Calculated properties

optB88-vdW run on Nb3VMo2Si2 (space group Pmm2) (remark: doubtful: it includes the strain energy of another functional's geometry) finished: energy of mixing ΔE_mix (reference states: V2MoSi and Nb2MoSi, both in space group P42/mmc) = 13.25 meV/atom